DFT results

Within DFT (PBEsol), Li2O in Fm-3m (at 9 GPa) is found to have a lowest optical phonon at the zone centre (negative if imaginary) of 528.6 cm⁻¹, a mean lattice thermal conductivity at 300 K of 39.82 W/(m K) and a mean lattice thermal conductivity at 300 K with a single isotope of each element of 42.00 W/(m K).
Hg5Se4Te in I-4m2, no. 119 (+1% uniaxial strain along [001]) was studied in Stillinger-Weber (force field), where its lowest optical phonon at the zone centre (negative if imaginary) equals 32.90 cm⁻¹.
KLaS2 (potassium lanthanum sulfide) in R-3m, no. 166 (+4.5% biaxial strain in the (0001) plane) was studied in PET-OMAD-S (machine-learned potential), where its lowest optical phonon at the zone centre (negative if imaginary) equals 71.64 cm⁻¹, its mean lattice thermal conductivity at 300 K equals 1.298 W/(m K), its lattice thermal conductivity across the c axis at 300 K equals 1.426 W/(m K), its lattice thermal conductivity along the c axis at 300 K equals 1.042 W/(m K) and its mean lattice thermal conductivity at 300 K with a single isotope of each element equals 1.300 W/(m K).
KScO2 in R-3m, no. 166 was studied in DFT (PBEsol), where its lowest optical phonon at the zone centre (negative if imaginary) equals 127.0 cm⁻¹, its mean lattice thermal conductivity at 300 K equals 9.160 W/(m K), its lattice thermal conductivity across the c axis at 300 K equals 10.55 W/(m K), its lattice thermal conductivity along the c axis at 300 K equals 6.382 W/(m K) and its mean lattice thermal conductivity at 300 K with a single isotope of each element equals 9.229 W/(m K).
Within PET-OMat-S (machine-learned potential), TiPd5 in F-43m is found to have a lowest optical phonon at the zone centre (negative if imaginary) of -67.15 cm⁻¹.
AuAg2Sn in P-6m2, no. 187 was studied in PET-OMat-S (machine-learned potential), where its lowest optical phonon at the zone centre (negative if imaginary) equals 36.14 cm⁻¹.
Within PET-OMat-S (machine-learned potential), D022-TiGa3 is found to have a lowest optical phonon at the zone centre (negative if imaginary) of 94.31 cm⁻¹.
Within DFT-LDA, GaBNAs in P-6m2 is found to have a lowest optical phonon at the zone centre (negative if imaginary) of 30.79 cm⁻¹.
WGeSi in I4mm was studied in DFT (PBEsol), where its lowest optical phonon at the zone centre (negative if imaginary) equals 186.1 cm⁻¹, its resistivity from phonons at 300 K (in the basal plane) equals 18.95 μΩ cm, its resistivity from phonons at 300 K (along c) equals 11.13 μΩ cm, its electron-phonon coupling constant λ equals 0.109 and its electrons' mean free path at 300 K equals 28.72 nm.
MgZnSe2 in P3m1, no. 156 was studied in PET-OMat-S (machine-learned potential), where its lowest optical phonon at the zone centre (negative if imaginary) equals 53.24 cm⁻¹, its mean lattice thermal conductivity at 300 K equals 11.15 W/(m K), its lattice thermal conductivity across the c axis at 300 K equals 11.58 W/(m K), its lattice thermal conductivity along the c axis at 300 K equals 10.28 W/(m K) and its mean lattice thermal conductivity at 300 K with a single isotope of each element equals 11.80 W/(m K).
Within DFT (PBEsol), KO3Br in R3m, no. 160 (+3.6% biaxial strain in the (0001) plane) is found to have a lowest optical phonon at the zone centre (negative if imaginary) of 81.29 cm⁻¹.
Within DFT (PBE), Lu in P63/mmc is found to have a lowest optical phonon at the zone centre (negative if imaginary) of 69.34 cm⁻¹.